Computed values

Cd3MgSe4(110) surface (P-43m, no. 215) | HSE06, as a correction to r2SCAN+rVV10 | surface ionisation energy by HSE06 6.47 eV | surface electron affinity by HSE06 4.44 eV